Y3RhO6 (space group R-3)
functional: r2SCAN meta-GGA
unit cell volume (hexagonal axes, 60 atoms): 819.6 Å³